Calculations on LaRh2SnP (space group P4/nmm) with r²SCAN yield an energy above hull of 20 meV/atom, a cohesive energy of 5.32 eV/atom, a states at Fermi level of 0.55 per eV per atom, an unenhanced Sommerfeld coefficient of 6.50 mJ/(mol K²), a density of 8.67 g/cm³ and a formation energy with spin-orbit coupling of -1.031 eV/atom. With PBEsol+DMFT, we obtain for B4PtV3 (space group Pmmm) (+3% biaxial strain in the (001) plane, other dimensions held) an electronic heat capacity coefficient γ of 22.408 mJ/(mol K²). Calculations on AuIn2Y (space group P4/mmm) with r²SCAN yield an energy above hull of 96 meV/atom, a cohesive energy of 3.67 eV/atom, a states at Fermi level of 0.43 per eV per atom, an unenhanced Sommerfeld coefficient of 4.08 mJ/(mol K²), a density of 9.43 g/cm³ and a formation energy with spin-orbit coupling of -0.587 eV/atom. Calculations on Cr3Cu2S8Sn (space group R-3m) with r²SCAN yield an isochoric heat capacity (50 K) of 56 J/(mol K), an isochoric heat capacity (100 K) of 160 J/(mol K), an isochoric heat capacity (200 K) of 274 J/(mol K), an isochoric heat capacity (298 K) of 311 J/(mol K), an isochoric heat capacity (600 K) of 339 J/(mol K) and an isochoric heat capacity (1000 K) of 346 J/(mol K). Calculations on a Co7Ti5(10-10) slab (space group P-3m1) (8.2 Å film) with PBEsol+DMFT yield an electronic heat capacity coefficient γ of 59.66 mJ/(mol K²). With r²SCAN, we obtain for AgPd9Zn2 (space group P4/mmm) an energy above hull of 27 meV/atom, a cohesive energy of 3.79 eV/atom, a states at Fermi level of 0.94 per eV per atom, an unenhanced Sommerfeld coefficient of 26.6 mJ/(mol K²) and a density of 11.17 g/cm³. Calculations on YNi2 (space group Fd-3m) with r²SCAN, harmonic, at constant volume yield a harmonic heat capacity at 298 K by r2SCAN of 70.8 J/(mol K). Calculations on Co2Ga4Hf3 (space group P-6) with r²SCAN yield an energy above hull of 0.0 meV/atom, a cohesive energy of 4.96 eV/atom, a states at Fermi level of 0.36 per eV per atom, an unenhanced Sommerfeld coefficient of 7.56 mJ/(mol K²), a density of 10.96 g/cm³ and a formation energy with spin-orbit coupling of -0.533 eV/atom. Calculations on Ag2CoF9Rb3 (space group C2/m) with r²SCAN+U yield an energy above hull of 12 meV/atom, a states at Fermi level of 0.16 per eV per atom, an unenhanced Sommerfeld coefficient of 5.9 mJ/(mol K²) and a density of 4.85 g/cm³. Calculations on AuGaNi2 (space group Cmmm) with PBEsol+DMFT yield an electronic heat capacity coefficient γ of 7.644 mJ/(mol K²). Calculations on Pd3Ga7 in which Cu and In respectively replace 2 of 6 Pd and 3 of 14 Ga atoms with r²SCAN yield a volume change on forming from the elements of -6.33 %, a heat of formation of -0.2898 eV/atom and an energy above competing phases of 0.0237 eV/atom. Calculations on NbPt2V (space group P4/mmm) with PBEsol+DMFT yield an electronic heat capacity coefficient γ of 7.200 mJ/(mol K²).